{"compound": "KTaSe3", "space_group": "P63mc", "method": "r²SCAN+rVV10", "interband threshold energy Eib [eV]": 0.47, "αs (opaque sample) [%]": 68, "visible transmittance T_vis at a film thickness of 10 nm [%]": 34, "width of the hyperbolic region [eV]": 0.00, "average imaginary part of the interband relative permittivity (800–2500 nm)": 3.3}
{"compound": "Tl2SnTeSe", "space_group": "#11", "method": "r²SCAN+rVV10", "interband threshold energy Eib [eV]": 0.56, "αs (opaque sample) [%]": 58, "visible transmittance T_vis at a film thickness of 10 nm [%]": 23, "width of the hyperbolic region [eV]": 0.00, "average imaginary part of the interband relative permittivity (800–2500 nm)": 2.1}
{"compound": "Ba2GaGeAs", "space_group": "#11", "method": "r²SCAN+rVV10", "interband threshold energy Eib [eV]": 0.47, "αs (opaque sample) [%]": 61, "visible transmittance T_vis at a film thickness of 10 nm [%]": 38, "width of the hyperbolic region [eV]": 0.00, "average imaginary part of the interband relative permittivity (800–2500 nm)": 11}